Calculated properties

Y$_{3}$Co$_{2}$ (Cmmm, orthorhombic) by DFT (r2SCAN) => V$_{zz}$(Co) -3.74 ×10²¹ V/m², EFG asymmetry parameter η at the Co site 0.12, magnitude of C$_{Q}$(Co) 38.0 MHz, highest Co NQR frequency 8.13 MHz